Computed values

| Crystal | Symmetry | Case | Theory | Lowest optical phonon at the zone centre (negative if imaginary) [cm⁻¹] |
|---|---|---|---|---|
| N$_2$SeZr$_2$ | P6$_3$/mmc | 4 GPa | SevenNet-0 (machine-learned potential) | 57.47 |